First-principles data

At the r²SCAN+rVV10 level, tetragonal sodium silver chloride (NaAg$_3$Cl$_4$) (I$\bar{4}$2m, no. 121) shows an average net Bader charge per Na atom of 0.89 e, an average net Bader charge per Ag atom of 0.59 e and an average net Bader charge per Cl atom of -0.66 e.

At the r²SCAN+rVV10, against HSE06's band edges level, interstitial H in Be5Sb2Te4 (I41/amd) shows a donor ionisation energy (E$_C$ − E$_D$) of 1.06 eV, an acceptor ionization energy of 0.36 eV, a min(E$_T$ − E$_V$, E$_C$ − E$_T$) for the deepest defect level of 0.36 eV and a H⁺ interstitial formation energy at the valence band edge of 1.56 eV.

According to r²SCAN with HSE06 band edges, H at an interstitial site in trigonal Dy$_2$O$_3$ (dysprosium sesquioxide) (P$\bar{3}$m1, no. 164) (at the allowed chemical potentials that minimize its formation energy) has a defect formation energy at the valence band maximum (q = +1) of -1.31 eV and a defect formation energy at the valence band maximum (q = -1) of 5.39 eV.

At the r²SCAN level, monoclinic Sr$_2$Ta$_2$O$_7$ (strontium pyrotantalate) (C2/m, no. 12) shows an optical dielectric constant of 3.09, an ionic permittivity of 6.57, a refractive index (RI) of 1.76, a double refraction of 0.078, a reflectance in the transparent region below the gap of 0.075 and an electronic polarisability of 19.2 Å³ per formula unit.

At the HSE12s level, the (010) surface of BaLaCuS3 (P21/m) (8.1 Å film) shows a surface electron affinity of 2.39 eV.

According to r²SCAN's bands fitted to HSE06's (with spin-orbit coupling), Ga2Te5 (P21/c) has an electronic band gap used (HSE06 hybrid functional, spin-orbit effects included) of 1.19 eV.

At the r²SCAN level, Cu2WO5 (C2/m) (remark: without LO-TO splitting) shows a highest optical phonon frequency at Γ of 968 cm-1.

At the PBEsol+DMFT level, tetragonal barium lanthanum iron oxide (BaLaFeO$_4$) (I4mm, no. 107) shows a largest paramagnetic-state d-shell local moment at long times of 4.632 Bohr magnetons and a largest instantaneous d-shell magnetic moment of 4.665 Bohr magnetons.

According to r²SCAN, monoclinic barium lanthanum niobium oxide (Ba$_2$LaNbO$_6$) (C2/m, no. 12) (+4.5% shear deformation between [010] and [100]) (remark: doubtful) has a hole eff. mass (directional harmonic avg.) of 1.968 m₀.

According to r²SCAN+rVV10, Mg(SH)Cl (P63mc) has a DOS effective mass m$_d$* of the conduction band of 0.43 m₀, an effective density of states at the conduction band edge at 300 K of 7.2e+18 cm^-3, a CB1–CB2 separation of 1.00 eV, a m$_h$* of 2.3 m₀, a valence-band density-of-states effective mass of 5.7 m₀ and an effective density of states in the valence band at 300 K of 3.4e+20 cm^-3.

At the r²SCANh level, rhombohedral LaCuSeTe (R$\bar{3}$m, no. 166) shows an average volume per atom of 27.6 Å3/atom.

According to r²SCAN, orthorhombic Mg$_3$Ag$_3$Zn$_2$ intermetallic (Immm, no. 71) has an electric field gradient V$_{zz}$ at Zn of -1.94 ×10²¹ V/m², an EFG asymmetry parameter η at the Zn site of 0.53, a magnitude of C$_Q$(Zn) of 5.72 MHz and a highest Zn NQR frequency of 1.63 MHz.